Simulation summary

r²SCAN run on intermetallic MgPd₆Pt (space group Fm3̄m) (remark: metallic, and in good metals electrons carry most of the heat) finished: bulk-to-shear modulus ratio = 3.38, longitudinal wave velocity = 4.59 km s⁻¹, shear wave velocity = 2.11 km s⁻¹, mean acoustic wave velocity = 2.38 km s⁻¹, T_D = 287 K, amorphous limit of the lattice thermal conductivity = 0.81 W m-1 K-1
r²SCAN run on intermetallic Hf₃Fe₂Ir (space group P4/mmm) finished: E_form = -0.45 eV per atom
r²SCAN+rVV10 shifted to the HSE06 gap run on rubidium silver protactinium telluride (RbAgPaTe₃) (space group P2₁/m) finished: long-wavelength limit of the optical refractive index n_∞ = 2.57, ion-clamped dielectric constant = 6.62, n at 589 nm = 2.84, Δn(λ → ∞) = 0.231, birefringence at a wavelength of 589 nm = 0.369, direct absorption onset at α = 1 μm⁻¹ = 1.51 eV
vdW-DF3-opt1 run on Ti5MoN6 (space group P-3m1) finished: N(E) within ~0.4 eV of E_F = 0.473 states/eV per atom